First-principles data

- PtCo in C2/m, No. 12: GGA-PBE volume of the unit cell (Z = 4) 108.0 Å³, volume per atom 13.50 Å³
- C₁₅H₁₄ClN in Cc, No. 9: r2SCAN+rVV10 volume of the unit cell (124 atoms) 1215 Å³
- AgNCO in Cmcm, No. 63: HSE06+D3 (remark: doubtful: it relaxed to a cell whose proportions differ from the given one's by over 8%) volume of the unit cell (Z = 4) 254.4 Å³
- V₆CP₂ in C2/m, No. 12: r²SCAN volume of the unit cell (18 atoms) 213.8 Å³
- ZrPdBi in F4̄3m, No. 216: r2SCAN+rVV10 volume of the unit cell (Z = 4) 272.9 Å³
- sudburyite (PdSb) in P63/mmc: LAK volume of the unit cell 89.04 Å³, number of atoms in the cell 4
- B1 MgO: r2SCAN+D3(BJ) volume of the unit cell (8 atoms) 72.72 Å³, volume per atom 9.090 Å³
- LiYbPb in P6̄m2, No. 187: GGA-PBEsol volume of the unit cell (9 atoms) 215.7 Å³